When monoclinic Au5Ir2 (#12) is calculated with HISS, the cell volume V (14 atoms) is 230.4 Å³.

We ran LDA on rhombohedral SnSiPAs (#160) and found that its volume of the conventional unit cell (hexagonal axes, 12 atoms) is 257.3 Å³.

We ran r²SCAN on orthorhombic Co2VHf3Ge3 (#38) and found that its volume of the unit cell (18 atoms) is 277.5 Å³.

When orthorhombic AlIn3Sb2Bi2 (#42) is calculated with PBE+D3(BJ), the unit cell volume is 883.1 Å³, the number of formula units Z is 4 and the volume per atom is 27.60 Å³.

When SnGeS2 (P4/mmm) is calculated with PET-OMAD-S (machine-learned potential), the volume of the conventional unit cell is 85.66 Å³ and the number of atoms in the cell is 4.

We ran PET-MAD-S 1.6 (machine-learned potential) on orthorhombic Ta3C2N (#40) and found that its volume of the conventional unit cell (24 atoms) is 286.7 Å³.

We ran r²SCAN on tetragonal WCuKS4 (#82) and found that its cell volume (14 atoms) is 354.6 Å³.

We ran HSE06 on tetragonal NiHf5 (#123) and found that its unit cell volume is 122.6 Å³, its number of atoms in the cell is 6 and its volume per atom is 20.43 Å³.

We ran PBE0+SOC on orthorhombic Al3PAsSb (#20) and found that its volume of the conventional unit cell is 574.3 Å³ and its number of formula units Z is 4.

When cubic Cr3Nb3N (#227) is calculated with GGA-PBEsol, the volume of the conventional unit cell is 1464 Å³ and the number of formula units Z is 16.

When orthorhombic NbTaO5 (#63) is calculated with vdW-DF-cx, the volume of the unit cell is 529.0 Å³ and the number of atoms in the cell is 28.

We ran PBE+U on hexagonal FeInCd2O5 (#194) and found that its volume of the conventional unit cell (Z = 2) is 257.8 Å³.

When face-centered cubic palladium is calculated with GGA-PBEsol, the unit cell volume is 58.19 Å³ and the number of atoms in the cell is 4.

When tetragonal TaScCa2O6 (#123) is calculated with HSE06, the volume of the conventional unit cell is 128.9 Å³ and the number of atoms in the cell is 10.

We ran HSE06 on tetragonal ZrCa2O4 (#139) and found that its volume of the unit cell (Z = 2) is 201.1 Å³.

We ran r²SCAN on monoclinic Sn3Pb3Se2Te4 (#12) and found that its unit cell volume (Z = 2) is 766.7 Å³.

We ran r²SCAN on half-Heusler LuNiSb (F-43m) and found that its volume of the conventional unit cell is 241.2 Å³, its number of formula units Z is 4 and its volume per atom is 20.10 Å³.

When niggliite (SnPt) is calculated with PBE0, the cell volume is 80.60 Å³ and the number of atoms in the cell is 4.

We ran PET-OMat-S+D3(BJ) (machine-learned potential) on monoclinic Al3Sc2B3N8 (#6) and found that its unit cell volume (16 atoms) is 151.0 Å³ and its volume per atom is 9.435 Å³.

We ran PBE+U on cubic Pb2Ni6Gd3 (#229) and found that its unit cell volume is 801.7 Å³ and its number of formula units Z is 4.

We ran vdW-DF-C09 on orthorhombic PtIrScCa (#38) and found that its volume of the conventional unit cell (8 atoms) is 149.6 Å³ and its volume per atom is 18.70 Å³.

When Rb3AlF6 (Fm-3m) is calculated with GGA-PBE, the unit cell volume (40 atoms) is 736.4 Å³.

We ran GGA-PBEsol on tetragonal Ga2S2Te (#109) and found that its cell volume V (20 atoms) is 509.6 Å³ and its volume per atom is 25.48 Å³.

We ran r²SCAN on tetragonal Ru5Zr4Y (#123) and found that its unit cell volume (Z = 1) is 178.0 Å³.

We ran GGA-PBEsol on trigonal AlAuNiHf (#164) and found that its volume of the unit cell is 128.1 Å³ and its number of atoms in the cell is 8.

We ran HSE06+D3 on tetragonal ZrCl4 (zirconium(IV) chloride) (#121) and found that its unit cell volume is 350.4 Å³ and its number of formula units Z is 2.

We ran LDA on hexagonal Al3ZnZr2 (#194) and found that its unit cell volume (Z = 2) is 198.6 Å³.

When L12 Au3Pd (#221) is calculated with EAM (force field), the unit cell volume is 65.57 Å³ and the number of formula units Z is 1.

When orthorhombic In2NSb (#26) is calculated with MACE-MPA-0 (machine-learned potential), the unit cell volume is 193.4 Å³, the number of atoms in the cell is 8 and the volume per atom is 24.17 Å³.

We ran HSE06 on orthorhombic Hf3C (#71) and found that its unit cell volume is 147.1 Å³, its number of atoms in the cell is 8 and its volume per atom is 18.39 Å³.

We ran WC on VTaC2 (P4/mmm) and found that its volume of the conventional unit cell is 40.26 Å³ and its number of formula units Z is 1.

We ran r²SCAN+rVV10 on triclinic C12H32N2O20P4Sn6 (#2) and found that its unit cell volume (Z = 1) is 779.0 Å³.